DFT results

Mg2Rh3Si (space group R-3m)
functional: r²SCAN
first-step mass loss due to Mg release: 8.6 %